Calculated properties

| formula | theory | remark | minimum thermal conductivity at 300 K (Cahill-Pohl model) [W/m-K] | high-temperature amorphous limit of thermal conductivity (Cahill–Pohl) [W/m-K] | longitudinal sound speed cL [km/s] | transverse sound speed cT [km/s] |
|---|---|---|---|---|---|---|
| a-Al0.43Si0.38Zr0.1B0.09O1.353N0.258 | r2SCAN+rVV10 | a learned potential made the glass | 1.3 | 1.6 | 6.87 | 3.89 |
| amorphous Bi59Nb41 oxide | r2SCAN+rVV10 | a learned potential made the glass | 0.61 | 0.64 | 3.38 | 1.86 |